DFT results

compound, space group, theory, O K-edge linear dichroism [Mb], BSE core-exciton binding energy of the first O K-edge peak [eV]
BaZn₂O₃, Immm, BSE on r2SCAN, 1.57, -1.9